{"compound": "La3Ni6Sb5", "space_group": "Pmmn", "method": "DFT-r2SCAN", "E_above_hull [meV/atom]": 36, "E_coh [eV per atom]": 4.46, "density of states at the Fermi level [per eV per atom]": 0.64, "unrenormalised electronic heat capacity coefficient [mJ/(mol K²)]": 21.1, "D_calc [g/cm^3]": 8.06, "formation enthalpy with spin-orbit coupling [eV per atom]": -0.712}
{"compound": "HfVTe4", "space_group": "P2/m", "method": "r²SCAN+rVV10", "E_above_hull [meV/atom]": 66, "E_coh [eV per atom]": 4.30, "density of states at the Fermi level [per eV per atom]": 0.34, "unrenormalised electronic heat capacity coefficient [mJ/(mol K²)]": 4.80, "D_calc [g/cm^3]": 7.27, "formation enthalpy with spin-orbit coupling [eV per atom]": -0.701}